monoclinic Sm3SbO3 (C2/m) by DFT-r2SCAN => conventional cell volume (Z = 4) 559.2 Å³
trigonal cobalt hydride Co6H (P-3m1) by DFT-r2SCAN => conventional cell volume (7 atoms) 67.55 Å³
hexagonal ordered W0.25Mo0.75S2 (P-6m2) by HSE06+D3(BJ) => conventional cell volume (12 atoms) 200.0 Å³
Sc2InAlN4 (R-3m) by DFT-PBEsol => conventional cell volume (hexagonal axes) 260.0 Å³, number of formula units Z 3